Computed values

Formula & Symmetry & System & Functional & Remark & Result \\
\hline
C$_{12}$H$_{16}$CaK$_{2}$N$_{12}$O$_{16}$ & C2/m, monoclinic & Ca$_\text{K}$ & DD-RSH-CAM & further charges may be stable & transition level above valence band (+1/0) 6.97 eV; transition level below conduction band (+1/0) 1.81 eV \\
La2CuGa & Pmmn & - & r2SCAN meta-GGA & - & reflectance (450 nm) 56 %; reflectance (550 nm) 58 %; reflectance (633 nm) 64 %; reflectance (650 nm) 64 % \\
La6Au5Sn & Cmmm & - & r2SCAN meta-GGA & - & volume 27.5 Å³/atom \\
Zr$_{2}$Ti$_{2}$C$_{3}$ & C2/m, monoclinic & - & r2SCAN meta-GGA & - & resistivity rise at 300 K 0.48 % per K; resistivity at 77 K 1.4 μΩ cm; resistivity of 8nm wire along best of three axes at 300 K 26 μΩ cm; current weighted mean free path at 300 K 7.9 nm; Drude lifetime at 300 K 18 fs; electronic thermal conductivity by Wiedemann Franz at 300 K 31 W/(m K) \\
LiPt & P-6m2 & - & DFT (PBEsol) & - & bulk modulus 128 GPa \\
CuMnVO$_{4}$ & Cmcm, orthorhombic & - & r2SCAN+U & - & isochoric specific heat at 298 K 0.587 J/(g K) \\
CsRbHI$_{3}$ & Cmcm, orthorhombic & - & r2SCAN+rVV10 & - & calculated least direct gap 4.01 eV; calculated band gap with spin-orbit coupling 3.75 eV \\
In$_{3}$Al$_{2}$N$_{4}$As & Imm2, orthorhombic & (001) plane strained biaxially by -0.8% & PET-MAD-S 1.6 (machine-learned potential) & - & energy relative to the unstrained cell 0.930 meV/atom; mean in-plane stress, positive in tension -1.231 GPa \\
TaRuAs & F-43m & S on As's site & DD-RSH-CAM & - & transition level above valence band (+1/0) 1.12 eV; transition level below conduction band (+1/0) 0.00 eV \\
BiRhS & P2$_{1}$3, cubic & P$_\text{S}$, in the growth limit that most favours this defect & r2SCAN with HSE06 band edges & - & formation energy with Fermi level at valence band top (charge 0) 1.47 eV; formation energy with Fermi level at valence band top (charge -1) 1.47 eV \\
TeI$_{4}$ & I4$_{1}$/amd, tetragonal & +1.5% uniaxial deformation along [001] & rev-vdW-DF2 & - & electron effective mass 1.06 m_e \\
TaMoRuPt & Pmmm, orthorhombic & - & r2SCAN meta-GGA & - & volume 15.3 Å³/atom \\
TaV2Si6 & C222 & - & MS-PBEl & - & formation energy -0.40 eV/atom \\
Ca$_{2}$MgP$_{2}$ & Cmc2$_{1}$, orthorhombic & - & r2SCAN meta-GGA & signs depend on the cell's orientation & Pockels coefficient (r23) 1.59 pm/V; Pockels coefficient (r42) 1.14 pm/V; Pockels coefficient (r13) 0.47 pm/V; Pockels coefficient (r33) -0.46 pm/V; Pockels coefficient (r51) -0.30 pm/V \\
Pt$_{3}$Te$_{2}$ & Cmcm, orthorhombic & - & BEEF-vdW & - & volume 21.1 Å³/atom \\
Cu2HfSeS2 & C2/m & electrons & HSE06+SOC & - & highest power factor over relaxation time (300 K) 6.7 ×10¹⁰ W/(m K² s); highest power factor over relaxation time (600 K) 17 ×10¹⁰ W/(m K² s); highest power factor over relaxation time (900 K) 25 ×10¹⁰ W/(m K² s) \\
amorphous Ta48Ti27La25 oxide & - & - & r2SCAN+rVV10 & a learned potential made the glass & Cahill-Pohl minimum thermal conductivity at 300 K 0.80 W/(m K); Cahill-Pohl minimum thermal conductivity at high temperature 0.86 W/(m K); longitudinal speed of sound 4.32 km/s; transverse speed of sound 2.26 km/s \\
Ca$_{2}$Zn$_{15}$In$_{2}$ & R$\bar{3}$m, rhombohedral & - & r2SCAN meta-GGA & - & mean Bader basin volume (Ca) 14.1 Å³; mean Bader basin volume (Zn) 16.5 Å³; mean Bader basin volume (In) 21.2 Å³ \\
PbNdInCl$_{6}$ & P$\bar{3}$1c, trigonal & - & r2SCAN+rVV10 & - & volume 33.1 Å³/atom \\
Mg$_{3}$TeO$_{6}$ & R$\bar{3}$, rhombohedral & Tm$_\text{Mg}$, in the growth limit that most favours this defect & r2SCAN with HSE06 band edges & further charges may be stable & formation energy with Fermi level in mid gap 0.42 eV \\
ZnPo & F$\bar{4}$3m, cubic & electrons & HSE06+SOC & - & Seebeck coefficient at 300 K (doping 1e+18 per cm³) -83 μV/K; Seebeck coefficient at 300 K (doping 1e+19 per cm³) -36 μV/K \\
Nb2MoO8 & P1 & - & r2SCAN meta-GGA & - & powder d 6.68 pm/V; largest d with pump and harmonic polarised alike 9.65 pm/V; Miller ratio 0.115 pm/V \\
Cd$_{3}$SeS$_{2}$ & Fdd2, orthorhombic & Se$_\text{Cd}$, on the 16b lattice site at 0.01, 0.08, 0.5 & r2SCAN+rVV10 with HSE06 band edges & - & transition level above valence band (-1/-2) 1.88 eV; transition level below conduction band (-1/-2) 0.01 eV \\
NiAlTeO$_{6}$ & P4$_{2}$nm, tetragonal & - & r2SCAN+U & - & field gradient Vzz (Ni) -13.1 ×10²¹ V/m²; field gradient's asymmetry (Ni) 0.01; quadrupole coupling size (Ni) 51.3 MHz; highest NQR line (Ni) 25.7 MHz; field gradient Vzz (Al) 1.91 ×10²¹ V/m²; field gradient's asymmetry (Al) 0.65 \\